First-principles data

An As-for-Si substitution (As_Si) in InScSiO5 (space group Pnma) was studied in the study of a defect in HSE06 (with r2SCAN's lattice and size correction), where its E_C − E_D for As (HSE06) equals 1.60 eV, its HSE06 defect acceptor level above the VBM equals 3.10 eV and its distance of the deepest charge transition level from the closer band edge, calculated with HSE06 equals 1.60 eV.